DFT results

* copper zinc scandium telluride (CuZnScTe3) [#12]: DFT (r2SCAN) cell volume V (24 atoms) 640.6 Å³
* CsCl-type LaHg [Pm-3m]: DFT (r2SCAN) unit cell volume 59.14 Å³, number of formula units Z 1
* Pb4SSe2Te [#10]: DFT (r2SCAN) unit cell volume (8 atoms) 241.1 Å³
* AgInAsCl [P3m1]: PET-MAD-S 1.6 (machine-learned potential) unit cell volume (Z = 1) 112.1 Å³, volume per atom 28.03 Å³
* Au2O4S [#70]: PBE+D3(BJ) unit cell volume (56 atoms) 921.2 Å³
* Sc4SnN2Se [P-6m2]: MACE-MPA-0 (machine-learned potential) cell volume 131.6 Å³, number of atoms in the cell 8
* lanthanum nitride (La2N) [#166]: DFT (r2SCAN) unit-cell volume (hexagonal axes, Z = 3) 239.5 Å³
* intermetallic LaMg6Sn2 [#123]: DFT (r2SCAN) volume of the unit cell (9 atoms) 224.3 Å³, volume per atom 24.92 Å³
* silver rhodium sulfide (AgRhS2) [#166]: DFT (r2SCAN) volume of the conventional unit cell (hexagonal axes) 231.9 Å³, number of atoms in the cell 12
* rhodium arsenide (RhAs2) [#14]: r²SCAN+rVV10 unit cell volume (12 atoms) 207.6 Å³, volume per atom 17.30 Å³
* 2H-MoSe2: r²SCAN+D4 cell volume V (Z = 2) 137.5 Å³, volume per atom 22.92 Å³
* KCuO [Cmcm]: hybrid DFT (HSE06) unit cell volume (Z = 4) 264.7 Å³